First-principles data

With r²SCAN+D4, we obtain for CuAuH2S2 (space group Cmme) a theoretical band gap of the free-standing monolayer of 1.86 eV. Calculations on hexagonal 4H-SiC with Al at a doping level of 10^18.7 cm⁻³ (growth conditions: 1700 °C, anion share 1) with VASP (PBEsol with hybrid band edges) yield a log10 of the hole concentration in cm⁻³ of 16.39, a common logarithm of the compensating charge per cubic centimetre of 14.65 and a dopant supersaturation of -0.650 eV. With r²SCAN, we obtain for LiSrAs (space group #62) a lowest direct bandgap of the r²SCAN bands used as model input of 1.47 eV. With vdW-DF-cx, we obtain for HfSiC₂ (space group #115) (remark: without LO-TO splitting) a top zone-centre optical mode of 756 cm-1.